First-principles data

tetragonal Ta3Co4Al in P4/mmm by DFT (LDA) (remark: doubtful: it includes the strain energy of another functional's geometry) -> formation enthalpy -0.35 eV atom⁻¹
cubic Ba2AlTaO6 in Fm-3m by DFT-r2SCAN -> VRH shear modulus G 105.4 GPa, VRH Young's modulus 264.1 GPa, Poisson's ratio (Voigt–Reuss–Hill average) 0.253, polycrystalline longitudinal sound velocity 6.484 km/s, S-wave velocity of the polycrystalline material 3.728 km/s
δ-Ni2Al3 in P-3m1 by DFT-r2SCAN -> cell length a 4.002 Å, c-axis length 4.862 Å, density 4.884 g/cm^3, mean nearest-neighbour distance 2.420 Å, mean separation ⟨d⟩ between nickel and its 11 closest neighbors 2.528 Å; vs experimental value: a = 4.04, c = 4.9 Å (D5_13 type), density 4.787 g/cm³ (X-ray)
cubic NbRhCu4 in F-43m, neutral Cu vacancy (VCu), 24-atom supercell, elemental reference states by DFT-r2SCAN -> formation energy 0.91 eV
rhombohedral PmPuO4 in R-3m by r2SCAN+U (remark: 4f levels left out) -> hull distance 0.0 meV/atom, density 9.47 g/cm^3, total magnetic moment without the 4f contribution 3 μB per formula unit
orthorhombic SrPd5Ag7 in Imm2 by DFT-r2SCAN -> absorption cross section per unit volume of a small sphere in water from 400 to 700 nm 24 μm²/μm³, absorption cross section per unit volume of a small sphere in water from 700 to 1350 nm 5.9 μm²/μm³
Rb2KCuO2 in Pnnm by r2SCAN shifted to the HSE06 gap -> direct absorption onset at α = 1 μm⁻¹ 3.44 eV, calculated E_onset − Eg 0.65 eV, direct absorption onset at α = 10 μm⁻¹ 4.59 eV, optical absorption coefficient for vertical transitions at a wavelength of 589 nm 0.00 per μm, ideal solar cell efficiency for a 0.5 μm thick absorber with direct absorption only 1.6 %
orthorhombic Ta2PdSi2 in Immm by DFT (LDA) -> average volume per atom 14.6 Å³/atom
monoclinic Na2Ni2CoO6 in C2/m by r2SCAN+U shifted to the HSE06 gap -> calculated E_onset − Eg 0.11 eV, direct absorption onset at α = 10 μm⁻¹ 2.63 eV, optical absorption coefficient for vertical transitions at a wavelength of 589 nm 0.00 per μm, ideal solar cell efficiency for a 0.5 μm thick absorber with direct absorption only 13.6 %
tetragonal LiCd2InTe4 in I-42m by DFT-r2SCAN -> calculated band-gap energy 1.59 eV
monoclinic Ag3SbBr2Cl6 in C2/m by DFT-HSE06 -> calculated minimum direct energy gap 1.19 eV, bandgap calculated with spin–orbit coupling (SOC) 1.13 eV, calculated minimum vertical band gap in the presence of SOC 1.18 eV
Al2Ti2SnSi2O13 in P312, (11-21) surface by DFT-r2SCAN -> surface energy per unit area 1.42 J m-2